First-principles data

Within r2SCAN, Y2PdCuGa4 (Amm2, orthorhombic) is found to have a quadrupole coupling size (Cu) of 7.85 MHz and a highest NQR line (Cu) of 3.93 MHz.
Within r2SCAN+rVV10, CsNaHfSe3 (Cmcm, orthorhombic) is found to have a quadrupole coupling size (Na) of 0.506 MHz, a highest NQR line (Na) of 0.269 MHz, a field gradient Vzz (Hf) of 9.13 ×10²¹ V/m², a field gradient's asymmetry (Hf) of 0.34, a quadrupole coupling size (Hf) of 744 MHz and a highest NQR line (Hf) of 157 MHz.
Within r2SCAN+rVV10, CuInTeS (I2_12_12_1, orthorhombic) is found to have a quadrupole coupling size (In) of 67.0 MHz, a highest NQR line (In) of 11.1 MHz, a field gradient Vzz (Te) of -26.7 ×10²¹ V/m², a field gradient's asymmetry (Te) of 0.72, a field gradient Vzz (S) of -6.94 ×10²¹ V/m² and a field gradient's asymmetry (S) of 0.37.
Within r2SCAN, SrCaGe (Pnma, orthorhombic) is found to have a quadrupole coupling size (Ca) of 0.802 MHz, a highest NQR line (Ca) of 0.169 MHz, a field gradient Vzz (Ge) of -1.20 ×10²¹ V/m², a field gradient's asymmetry (Ge) of 0.89, a quadrupole coupling size (Ge) of 5.71 MHz and a highest NQR line (Ge) of 0.888 MHz.
Within r2SCAN, KVO2(SeO4)·3H2O (P2_1, monoclinic) is found to have a quadrupole coupling size (V) of 8.93 MHz, a highest NQR line (V) of 1.77 MHz, a field gradient Vzz (Se) of -6.63 ×10²¹ V/m² and a field gradient's asymmetry (Se) of 0.28.
Within r2SCAN, Mg3PdIn3 (P6_3/mmc, hexagonal) is found to have a quadrupole coupling size (In) of 46.2 MHz and a highest NQR line (In) of 7.48 MHz.
Within r2SCAN, Mg3Pd2Zn (P4/mmm, tetragonal) is found to have a quadrupole coupling size (Zn) of 0.841 MHz and a highest NQR line (Zn) of 0.252 MHz.
Within r2SCAN+rVV10, RbNaIn2I8 (P-3) is found to have a quadrupole coupling size (Na) of 0.239 MHz, a highest NQR line (Na) of 0.120 MHz, a field gradient Vzz (In) of -0.50 ×10²¹ V/m², a field gradient's asymmetry (In) of 0.00, a quadrupole coupling size (In) of 9.35 MHz and a highest NQR line (In) of 1.56 MHz.